Simulation summary

1. ScHfIrPd (F-43m): mBEEF volume of the conventional unit cell (16 atoms) 274.4 Å³
2. RbNaIn2Br4 (P2/m): r²SCAN volume of the conventional unit cell 284.6 Å³, number of atoms in the cell 8, volume per atom 35.58 Å³
3. HfTa2C3 (I4/mmm): MACE-MPA-0 (machine-learned potential) volume of the conventional unit cell (Z = 2) 138.8 Å³
4. 1T-hafnium disulphide (P-3m1): PBE+D3(BJ) volume of the conventional unit cell 64.53 Å³, number of atoms in the cell 3
5. SrAg2SiSTe3 (Cm): r²SCANh+SOC volume of the conventional unit cell (Z = 2) 471.4 Å³, volume per atom 29.46 Å³
6. Sc2ZrIn (P4/mmm): MS0 volume of the conventional unit cell (4 atoms) 92.98 Å³, volume per atom 23.25 Å³
7. Ag2CrF6 (C2): r²SCAN+U volume of the conventional unit cell (18 atoms) 254.3 Å³, volume per atom 14.13 Å³
8. Li2BaBiP (I4mm): SOGGA volume of the conventional unit cell (Z = 2) 232.0 Å³, volume per atom 23.20 Å³
9. Ge2Al2Te5 (P-3m1): LDA volume of the conventional unit cell (Z = 1) 233.9 Å³, volume per atom 25.98 Å³
10. Mg3V2O8 (magnesium orthovanadate) (Cmce): r²SCAN volume of the conventional unit cell 572.0 Å³, number of formula units Z 4
11. Cu2HgSnSSe3 (Cm): PBEsol volume of the conventional unit cell 373.4 Å³, number of atoms in the cell 16, volume per atom 23.34 Å³
12. AlTi3Nb2N3 (P4/mmm): r²SCAN volume of the conventional unit cell (9 atoms) 110.3 Å³, volume per atom 12.26 Å³